Computed values

Task: estimate the DFT (r2SCAN) result for sillenite BBi₁₂O₂₀.
Answer: largest atomic moment 0.15 μB, magnetisation 0.02 T, size of the spin polarisation at Fermi level 100 % and lead of parallel spins over the best other order 14 meV per magnetic atom

Task: estimate the r²SCAN+U result for CoO₅₆P₁₆W₇ (space group P1̄) (remark: the magnetic order is undecided).
Answer: largest atomic moment 2.68 μB, magnetisation 0.17 T and lead of parallel spins over the best other order -1 meV per magnetic atom

Task: estimate the DFT (r2SCAN) result for Ir3Cu5 (space group R-3m) (remark: the magnetic order is undecided).
Answer: largest atomic moment 0.32 μB, magnetisation 0.00 T, size of the spin polarisation at Fermi level 0.00 % and lead of parallel spins over the best other order -1.5 meV per magnetic atom

Q: What does r²SCAN+U give for Ni3VO5 (space group Cm)?
A: The largest atomic moment is 1.65 μB, the magnetisation is 0.00 T and the lead of parallel spins over the best other order is -39 meV per magnetic atom.

Task: estimate the DFT (r2SCAN) result for Gd₃O₄ (space group P3̄m1) (remark: the magnetic order is undecided).
Answer: largest atomic moment 7.61 μB, magnetisation 0.15 T, size of the spin polarisation at Fermi level 0.00 % and lead of parallel spins over the best other order -6 meV per magnetic atom

Task: estimate the r²SCAN+U result for Fe₂₁O₄₀Ti₉ (space group P1).
Answer: largest atomic moment 3.73 μB, magnetisation 0.99 T and lead of parallel spins over the best other order -42 meV per magnetic atom

Q: What does r²SCAN+U give for Mo2O3 (space group Pbcn)?
A: The largest atomic moment is 1.69 μB, the magnetisation is 0.00 T and the lead of parallel spins over the best other order is -155 meV per magnetic atom.

Q: What does r²SCAN0 give for Zn8Ti7NbF48 (space group R-3) (remark: the magnetic order is undecided)?
A: The largest atomic moment is 0.49 μB and the magnetisation is 0.01 T.